Computed values

[r²SCAN] SrTi(AsO4)2 (space group C2/m) (remark: has imaginary modes; without LO-TO splitting): maximum zone-center phonon frequency (no LO-TO splitting) = 944 cm-1
[GGA-PBEsol] AgScSe2 (space group I-42d) (remark: without LO-TO splitting): maximum zone-center phonon frequency (no LO-TO splitting) = 280 cm-1